Simulation summary

Calculations on Mg2 Sb2 Y1 (space group P-3m1) with r2SCAN+rVV10 yield a states at the Fermi level per eV per atom of its element (Y 4d) of 1.18, a states at the Fermi level per eV per atom of its element (Sb 5s) of 0.012 and a states at the Fermi level per eV per atom of its element (Sb 5p) of 0.074. Calculations on Ca1 Mg1 Pt1 Sn1 (space group Cmc21) with r²SCAN yield a states at the Fermi level per eV per atom of its element (Ca 3d) of 0.32, a states at the Fermi level per eV per atom of its element (Pt 5d) of 0.15, a states at the Fermi level per eV per atom of its element (Sn 5s) of 0.029 and a states at the Fermi level per eV per atom of its element (Sn 5p) of 0.39. Calculations on Ag3 Pt1 (space group Pm-3m) with r²SCAN yield a states at the Fermi level per eV per atom of its element (Pt 5d) of 0.23 and a states at the Fermi level per eV per atom of its element (Ag 4d) of 0.063. With r²SCAN, we obtain for PtAg2Au2 (space group P-1) a states at the Fermi level per eV per atom of its element (Pt 5d) of 0.39, a states at the Fermi level per eV per atom of its element (Ag 4d) of 0.045 and a states at the Fermi level per eV per atom of its element (Au 5d) of 0.075. Calculations on Co1 Pt2 Zn1 (space group Pmmm) with r²SCAN yield a states at the Fermi level per eV per atom of its element (Co 3d) of 0.58, a states at the Fermi level per eV per atom of its element (Pt 5d) of 0.20 and a states at the Fermi level per eV per atom of its element (Zn 3d) of 0.008. Calculations on C1 Cr1 Ga1 V1 (space group P-3m1) with r²SCAN yield a states at the Fermi level per eV per atom of its element (V 3d) of 0.98, a states at the Fermi level per eV per atom of its element (Cr 3d) of 0.77, a states at the Fermi level per eV per atom of its element (Ga 4s) of 0.013, a states at the Fermi level per eV per atom of its element (Ga 4p) of 0.13 and a states at the Fermi level per eV per atom of its element (C 2p) of 0.090. With r²SCAN, we obtain for Al1 Mn2 W1 (space group Fm-3m) a states at the Fermi level per eV per atom of its element (Mn 3d) of 0.35, a states at the Fermi level per eV per atom of its element (W 5d) of 0.42 and a states at the Fermi level per eV per atom of its element (Al 3p) of 0.15. With r²SCAN, we obtain for Cu2 Ni4 P6 Sr3 (space group Immm) a states at the Fermi level per eV per atom of its element (Sr 4d) of 0.26, a states at the Fermi level per eV per atom of its element (Ni 3d) of 0.71, a states at the Fermi level per eV per atom of its element (Cu 3d) of 0.16 and a states at the Fermi level per eV per atom of its element (P 3p) of 0.46.